crystal  symmetry  theory  result
monoclinic ordered HfSe1.5S1.5  Pm  HSE06  computed smallest valence-to-conduction band separation at the same k-point 1.35 eV; computed band-gap energy (incl. SOC) 1.21 eV; computed lowest direct bandgap including spin-orbit interaction 1.26 eV
Cu2SnTe3  Cc  HSE06  computed smallest valence-to-conduction band separation at the same k-point 0.32 eV; computed band-gap energy (incl. SOC) 0.06 eV; computed lowest direct bandgap including spin-orbit interaction 0.10 eV
Sr2GdIrO6  P21/c  HSE06  computed smallest valence-to-conduction band separation at the same k-point 1.19 eV
triclinic cesium potassium cadmium oxide Cs2K2Cd3O5  P-1  HSE06  computed smallest valence-to-conduction band separation at the same k-point 2.60 eV; computed band-gap energy (incl. SOC) 2.60 eV
BaMn2Bi2  I4/mmm  r²SCAN+rVV10  computed smallest valence-to-conduction band separation at the same k-point 0.61 eV; computed band-gap energy (incl. SOC) 0.20 eV
monoclinic lithium tungsten oxide Li3WO4  P2/c  HSE06  computed smallest valence-to-conduction band separation at the same k-point 1.28 eV
hexagonal Ba7H12Br2  P-6  r2SCAN  computed smallest valence-to-conduction band separation at the same k-point 3.81 eV
monoclinic Cs2US2Br4  C2/m  r²SCAN+rVV10  computed smallest valence-to-conduction band separation at the same k-point 1.38 eV; computed band-gap energy (incl. SOC) 1.08 eV